According to r2SCAN, Al₃ZnSc₂ [Pmm2, orthorhombic] has a Fermi-level DOS projected onto Sc 3d orbitals (per eV per Sc atom) of 0.77, a Fermi-level DOS projected onto Zn 3d orbitals (per eV per Zn atom) of 0.012 and a Fermi-level DOS projected onto Al 3p orbitals (per eV per Al atom) of 0.18. According to r2SCAN+rVV10, K2CuCrSe4 [Fddd] has a Fermi-level DOS projected onto Cu 3d orbitals (per eV per Cu atom) of 0.23, a Fermi-level DOS projected onto Cr 3d orbitals (per eV per Cr atom) of 1.22 and a Fermi-level DOS projected onto Se 4p orbitals (per eV per Se atom) of 0.41. According to r2SCAN, Ni5ZnGa2 [I4/mmm] has a Fermi-level DOS projected onto Ni 3d orbitals (per eV per Ni atom) of 0.62, a Fermi-level DOS projected onto Zn 3d orbitals (per eV per Zn atom) of 0.009, a Fermi-level DOS projected onto Ga 4s orbitals (per eV per Ga atom) of 0.039 and a Fermi-level DOS projected onto Ga 4p orbitals (per eV per Ga atom) of 0.23. According to r2SCAN+rVV10, CsCuCrTe2Se [P21/m] has a Fermi-level DOS projected onto Cu 3d orbitals (per eV per Cu atom) of 0.25, a Fermi-level DOS projected onto Cr 3d orbitals (per eV per Cr atom) of 0.21, a Fermi-level DOS projected onto Te 5s orbitals (per eV per Te atom) of 0.007, a Fermi-level DOS projected onto Te 5p orbitals (per eV per Te atom) of 0.38 and a Fermi-level DOS projected onto Se 4p orbitals (per eV per Se atom) of 0.26. According to r2SCAN, YZrRu4 [F-43m] has a Fermi-level DOS projected onto Y 4d orbitals (per eV per Y atom) of 0.15, a Fermi-level DOS projected onto Zr 4d orbitals (per eV per Zr atom) of 0.29 and a Fermi-level DOS projected onto Ru 4d orbitals (per eV per Ru atom) of 0.65. According to r2SCAN+rVV10, SnLa₃S₆ [Cmc2₁, orthorhombic] has a Fermi-level DOS projected onto La 5d orbitals (per eV per La atom) of 0.053, a Fermi-level DOS projected onto La 4f orbitals (per eV per La atom) of 0.016, a Fermi-level DOS projected onto Sn 5s orbitals (per eV per Sn atom) of 0.34, a Fermi-level DOS projected onto Sn 5p orbitals (per eV per Sn atom) of 0.071 and a Fermi-level DOS projected onto S 3p orbitals (per eV per S atom) of 0.096. According to r2SCAN+rVV10, Bi₂Ge₃S₆ [R3m, rhombohedral] has a Fermi-level DOS projected onto Bi 6s orbitals (per eV per Bi atom) of 0.003, a Fermi-level DOS projected onto Bi 6p orbitals (per eV per Bi atom) of 0.24, a Fermi-level DOS projected onto Ge 4s orbitals (per eV per Ge atom) of 0.058, a Fermi-level DOS projected onto Ge 4p orbitals (per eV per Ge atom) of 0.047 and a Fermi-level DOS projected onto S 3p orbitals (per eV per S atom) of 0.14. According to r2SCAN, β-Ni₃Hf has a Fermi-level DOS projected onto Hf 5d orbitals (per eV per Hf atom) of 0.12 and a Fermi-level DOS projected onto Ni 3d orbitals (per eV per Ni atom) of 0.20. According to r2SCAN, Mg₂Ca₃ [Fdd2, orthorhombic] has a Fermi-level DOS projected onto Ca 3d orbitals (per eV per Ca atom) of 0.84. At the r2SCAN level, EuIr4B4 [P42/n] shows a Fermi-level DOS projected onto Eu 5d orbitals (per eV per Eu atom) of 0.35, a Fermi-level DOS projected onto Eu 4f orbitals (per eV per Eu atom) of 1.70, a Fermi-level DOS projected onto Ir 5d orbitals (per eV per Ir atom) of 0.66 and a Fermi-level DOS projected onto B 2p orbitals (per eV per B atom) of 0.16. According to r2SCAN, GaMnZr₂ [P4/mmm, tetragonal] has a Fermi-level DOS projected onto Zr 4d orbitals (per eV per Zr atom) of 0.65, a Fermi-level DOS projected onto Mn 3d orbitals (per eV per Mn atom) of 0.42, a Fermi-level DOS projected onto Ga 4s orbitals (per eV per Ga atom) of 0.018 and a Fermi-level DOS projected onto Ga 4p orbitals (per eV per Ga atom) of 0.19. According to r2SCAN, GaPd₄Mn₃ [I4/mmm, tetragonal] has a Fermi-level DOS projected onto Mn 3d orbitals (per eV per Mn atom) of 0.24, a Fermi-level DOS projected onto Pd 4d orbitals (per eV per Pd atom) of 0.12, a Fermi-level DOS projected onto Ga 4s orbitals (per eV per Ga atom) of 0.066 and a Fermi-level DOS projected onto Ga 4p orbitals (per eV per Ga atom) of 0.43.